{"formula": "GaMo3Si5", "sg": "#62", "xc": "DFT-r2SCAN", "magnetic moment [μB per formula unit]": 0.00}
{"formula": "Tc2MnCaO6", "sg": "#146", "xc": "DFT-r2SCAN", "M_tot per f.u. [μ_B]": 5.0}
{"formula": "GdGaO3 (gadolinium orthogallate)", "sg": "#12", "xc": "ωB97X", "remark": "another spin order may be lower", "total spin moment [μB/formula unit]": 7.0}
{"formula": "FeCo", "sg": "#65", "xc": "DFT-r2SCAN", "net magnetic moment [μB per formula unit]": 4.67}
{"formula": "normal spinel magnesium gallate", "xc": "DFT-r2SCAN", "magnetic moment [μB per formula unit]": 0.00}
{"formula": "Na2TeO3 (disodium tellurite)", "sg": "#14", "xc": "r2SCAN+rVV10", "net magnetic moment [μB per formula unit]": 0.00}
{"formula": "Pt4Ir2OsNi2Co", "sg": "#123", "xc": "DFT-r2SCAN", "remark": "the magnetic order is undecided", "magnetic moment [μB/formula unit]": 0.00}
{"formula": "Mn2NiHgO6", "sg": "#63", "xc": "r2SCAN+U", "net magnetic moment [μB/formula unit]": 0.00}
{"formula": "Tl5Mg2Li", "sg": "#123", "xc": "DFT-r2SCAN", "magnetic moment [μB per formula unit]": 0.00}
{"formula": "MgPtAl2", "sg": "Cmcm", "xc": "DFT-r2SCAN", "magnetic moment [μB per formula unit]": 0.00}
{"formula": "kullerudite (nickel diselenide)", "xc": "r2SCAN+rVV10", "magnetic moment [μB/formula unit]": 0.00}
{"formula": "Ga2Fe3Cr3C2", "sg": "#115", "xc": "RPBE", "remark": "another spin order may be lower", "M_tot per f.u. [μ_B]": 7.49}
{"formula": "Rb3PO4 (trirubidium phosphate)", "sg": "#59", "xc": "DFT-r2SCAN", "total magnetic moment [μB per formula unit]": 0.00}
{"formula": "CrCa3N3", "sg": "#176", "xc": "r2SCAN+rVV10", "magnetic moment per formula unit [μB]": 0.00}
{"formula": "NiZn3Mg4O8", "sg": "#156", "xc": "DFT-PBEsol", "remark": "another spin order may be lower", "total spin moment per formula unit [μB]": 2.00}
{"formula": "CdAs2", "sg": "I4122", "xc": "r2SCAN+rVV10", "magnetic moment [μB/formula unit]": 0.00}
{"formula": "C14 Mn2Ti", "xc": "DFT-r2SCAN", "net magnetic moment [μB per formula unit]": 0.00}
{"formula": "Fe2Cu2Sr3O5S2", "sg": "#139", "xc": "DFT-PBEsol", "remark": "other calculations of this phase find no net moment", "net magnetic moment [μB per formula unit]": 7.20}
{"formula": "CoMnGe2", "sg": "#31", "xc": "DFT-r2SCAN", "magnetic moment [μB/formula unit]": 2.90}
{"formula": "AgNi8Sc3", "sg": "#160", "xc": "DFT-r2SCAN", "remark": "the magnetic order is undecided", "total magnetic moment [μB per formula unit]": 0.63}
{"formula": "MnRbP", "sg": "#129", "xc": "BEEF-vdW", "net moment [μB/formula unit]": 0.00}
{"formula": "AuNi4", "sg": "#166", "xc": "MS1", "remark": "another spin order may be lower", "total spin moment per formula unit [μB]": 3.13}
{"formula": "Hf11N12", "sg": "#166", "xc": "r2SCAN+rVV10", "total magnetization [μB per formula unit]": 0.00}
{"formula": "ScYCaO4", "sg": "#62", "xc": "DFT-HSE06", "total spin moment [μB/formula unit]": 0.00}